[r2SCAN] La2Mg17 (R-3m, #166) (remark: metallic, and in good metals electrons carry most of the heat): bulk over shear modulus = 1.27, longitudinal sound speed = 5.81 km/s, transverse sound speed = 3.60 km/s, mean sound speed = 3.97 km/s, Debye temperature = 405 K, minimum lattice thermal conductivity = 0.85 W/(m K)
[r2SCAN] Cu2Se (P43212): density = 6.98 g/cm³, energy above competing phases = 64 meV/atom, cohesive energy = 3.53 eV/atom; vs expt.: Cu2Se (monoclinic): density 6.84 g/cm³; Cu2Se (phase not stated): cohesive energy 3.34 eV per atom (heats of formation)
[HSE06] T2-MgAl2C2 (P-3m1, #164), vanadium substituting for Mg: transition level above valence band (+1/0) = 0.40 eV, transition level below conduction band (+1/0) = 2.10 eV
[HSE06] AgPd2Zn (Fm-3m): formation energy = -0.44 eV/atom